Simulation summary

1. Ga2AlSb3 (gallium aluminum antimonide) (Imm2, #44): PBE volume of the unit cell (Z = 2) 360.5 Å³